V<sub>2</sub>AuC (#160) by DFT (LDA) → unit cell volume (hexagonal axes, 12 atoms) 142.7 Å³
Rb3Ag3As2 (R-3m) by OFR2 → volume of the conventional unit cell (hexagonal axes) 697.3 Å³, number of formula units Z 3
Ba2SrV2O7 (I4/mmm) by PBE+U → conventional cell volume 337.7 Å³, number of atoms in the cell 24
Ba2CrSn2O8 (P4bm) by PBE+U → volume of the conventional unit cell 480.0 Å³, number of formula units Z 2